Simulation summary

[DFT-r2SCAN] monoclinic Ni1 Pt6 Ru1 [C2/m], 99Ru Mössbauer spectroscopy: Ru Mössbauer shift δ (w.r.t. Ru metal) = -0.40 mm/s, Ru quadrupole coupling constant = 0.17 mm/s, ruthenium electric field gradient (V_zz) = 2.21 ×10²¹ V/m², EFG asymmetry parameter η at the Ru site = 0.20
[DFT-HSE06] tetragonal Nb4 W1 [I4/m], (001) biaxial strain, ε = +1.5% (remark: doubtful: the k-mesh, or the interpolation on it, may be too coarse): lowest Γ-point phonon frequency excluding acoustic modes (imaginary reported as negative) = 135.0 cm^-1